First-principles data

With r2SCAN+rVV10 shifted to the HSE06 gap, we obtain for RbNa2VS4 (space group I-42m) a calculated absorption threshold measured from the band-gap energy of 0.01 eV, a photon energy hν at the 10 per micron onset of direct absorption of 2.70 eV, an α at 589 nm (direct transitions only) of 0.00 per μm and a limiting efficiency of a 0.5-micrometre-thick solar cell based on the direct absorption spectrum of 14.0 %.

With r2SCAN, we obtain for Ti2NiSb2 (space group P63/mmc) a DOS(EF) (with SOC) of 0.44 per eV per atom.

With r2SCAN, we obtain for Ca3SeF3 (space group R-3) a strongest infrared line wavenumber of 223 cm⁻¹, an IR intensity of the most intense mode of 902 km/mol, a total intensity of the IR-active modes of 2387 km/mol and a frequency of the highest polar LO mode of 407 cm⁻¹.

Calculations on Sr2Pd6SnB (space group R-3m) with r2SCAN yield an elastic tensor component C11 of 142 GPa, an elastic tensor component C12 of 64.4 GPa, an elastic tensor component C13 of 77.8 GPa, an elastic tensor component C33 of 149 GPa, an elastic tensor component C44 of 33.9 GPa and an elastic tensor component C14 of -9.3 GPa.

With HSE06, we obtain for As on Si's site in amorphous Si4O5N2 (remark: this method missed its lab check in oxides; a learned potential made the glass; HSE06 spreads holes too much in silica; often inside a band) a standard deviation over sites of the vertical charge transition level above the VBM, charge 0 to +1 of 0.65 eV.

With HSE06, we obtain for Rb2Ta3S6 (space group Cmc21) a calculated VBM–CBM gap of 0.00 eV.

With r2SCAN, we obtain for braunite (Mn7SiO12) an E_f of -2.23 eV per atom. Experiment gives it a formation enthalpy of -4260 kJ/mol (braunite, 298.15 K).

With PBEsol+SOC, we obtain for the (100) facet of ScFeC2 (space group P4/nmm) (thickness t = 6.6 Å) a density of electronic states g(E) within roughly 0.2 eV on either side of the Fermi level of 0.627 states/eV per atom, a maximum site-projected spin moment of 2.490 μB and a largest magnitude of the atomic orbital moment μL of 0.076 μB.

Calculations on NaMg4V3O12 (space group I-42d) with r2SCAN yield a minimum V–O interatomic distance of 1.71 angstrom, a minimum Mg–O interatomic distance of 2.02 angstrom and a minimum Na–O interatomic distance of 2.35 angstrom.

With r2SCAN, we obtain for SrCaHf2O6 (space group Pmc21) (remark: signs depend on the cell's orientation) an electro-optic coefficient r51 of 0.86 pm/V, an electro-optic coefficient r13 of 0.34 pm/V, an electro-optic coefficient r42 of 0.29 pm/V, an electro-optic coefficient r23 of 0.28 pm/V and an electro-optic coefficient r33 of 0.25 pm/V.

Calculations on FePt5 (space group Cmmm) with r2SCAN yield a calculated VBM–CBM gap of 0.00 eV.

Calculations on HgCdSe2 (space group Pmn21) with r2SCAN+rVV10 yield an elastic shear modulus of 13.5 GPa, a tensile modulus of 37.3 GPa, a Poisson's coefficient ν of 0.38, a crystal density of 6.81 g/cm³, a bulk modulus (K) of 53.6 GPa and a universal anisotropy index A^U of 1.5.

With r2SCAN+rVV10, we obtain for SrAl2Sb2 (space group R-3m) (temp. 600 K) a median free path of the heat carriers of 19 nm, a median group velocity of heat-carrying phonons of 2.2 km s⁻¹ and a median lifetime of heat-carrying phonons of 8.0 ps.

Calculations on C8H20N2NiO6 (space group P21/c) with r2SCAN+rVV10 yield a mean Bader effective charge QB of N of -1.15 e, a mean Bader effective charge QB of H of 0.18 e, a mean Bader effective charge QB of Ni of 1.28 e, a mean Bader effective charge QB of C of 0.62 e and a mean Bader effective charge QB of O of -1.24 e.

With r2SCAN + spin-orbit coupling, we obtain for conduction electrons in Mg6Bi2AsN (space group Fm-3m) (remark: The undoped crystal's own electrons and holes change the coefficient by 10 μV/K or more up to 10¹⁸ per cm³ at 900 K, and the second set's often at heavier doping and lower temperature too. Those values hang on the gap, and on giving electrons and holes the same relaxation time. r2SCAN usually makes a gap too narrow. HSE06 gives these bands a gap of 0.39 eV) a maximum power factor divided by relaxation time at 300 K with a Seebeck coefficient magnitude of at least 100 μV/K of 0.64 ×10¹⁰ W/(m K² s).

With r2SCAN, we obtain for La2CoPd (space group Amm2) a n(La 5d) per atom summed over filled states of 2.3, an occupied La 5d band centre relative to EF of -1.82 eV, a n(La 4f) per atom summed over filled states of 0.2, an occupied La 4f band centre relative to EF of -1.57 eV, a n(Pd 4d) per atom summed over filled states of 9.2 and an occupied Pd 4d band centre relative to EF of -3.41 eV.

With HSE06 + spin-orbit coupling, we obtain for holes in the valence band of SrAgAlF6 (space group P-31c) (remark: The holes are so heavy that they may hop rather than move in bands, which the calculation assumes) a highest power factor normalised by the relaxation time at 300 K of 1.7 ×10¹⁰ W/(m K² s), a highest power factor normalised by the relaxation time at 600 K of 1.4 ×10¹⁰ W/(m K² s) and a highest power factor normalised by the relaxation time at 900 K of 1.1 ×10¹⁰ W/(m K² s).

With r2SCAN+rVV10, we obtain for La4As3 (space group R-3m) a minimum La–As interatomic distance of 2.98 angstrom.

With HSE06, we obtain for a silicon–carbon defect pair (Si_Hf–C_O) in baddeleyite-type HfO2 a metastable transition level ε(+5/+4) measured from the VBM of 1.08 eV, a metastable transition level ε(+5/+4) measured down from the CBM of 4.60 eV, a metastable transition level ε(+2/+1) measured from the VBM of 3.44 eV, a metastable transition level ε(+2/+1) measured down from the CBM of 2.25 eV, a metastable transition level ε(+1/0) measured from the VBM of 3.55 eV and a metastable transition level ε(+1/0) measured down from the CBM of 2.13 eV.

With r2SCAN shifted to the HSE06 gap, we obtain for CuScTeO6 (space group P42nm) a zero-frequency electronic refractive index of 2.43, an ion-clamped dielectric constant of 5.89, a real part of the complex refractive index at 589 nm of 2.94, a zero-frequency electronic birefringence Δn(0) of 0.035, a refractive-index anisotropy at 589 nm of 0.150 and a photon energy hν at the 1 per micron onset of direct absorption of 2.21 eV.

With r2SCAN+rVV10 with HSE06 band edges, we obtain for an arsenic antisite on the antimony site (As_Sb) in Al4SbAs3 (space group P-43m) (in the growth limit that most favours this defect) (remark: Its formation energy is below zero at every Fermi level, so either the crystal takes up this defect in bulk, or a competing phase that would limit it isn't listed) a defect formation energy E^f for a mid-gap Fermi level of -0.25 eV.

Calculations on PtSi2 (space group C2/m) with MS-B86bl (remark: doubtful: it includes the strain energy of another functional's geometry) yield an E_f of -0.35 eV per atom.

Calculations on Ruddlesden-Popper Ba2SnO4 (+4.5% [001]/[100] shear strain) with CHGNet 0.3.0 (machine-learned potential) yield a min. optical phonon freq. at Γ (imag. as negative) of 77.43 cm⁻¹.

Calculations on CoGaB (space group Immm) with r2SCAN yield a crystal density of 6.81 g/cm³, an atomisation energy per atom of 4.70 eV per atom and a density of states at the Fermi level of 0.34 per eV per atom.